PBEsol predicts that OsIn2 in Fddd, No. 70 has an average nearest-neighbor distance ⟨dNN⟩ of 2.786 angstrom, a unit cell dimension a of 5.162 angstrom, a unit-cell edge length b of 8.840 angstrom, a c of 9.497 angstrom and a ⟨dNN⟩ (In site, 10-fold coordination) of 2.903 angstrom. r2SCAN gives SrZn3Ga in I4mm, No. 107 (+1.5% biaxial strain in the (110) plane, other dimensions held) an average nearest-neighbor distance ⟨dNN⟩ of 2.740 angstrom, a minimum first-shell distance around Ga of 2.587 angstrom and a longest center-to-vertex distance in the Ga coordination polyhedron of 2.614 angstrom.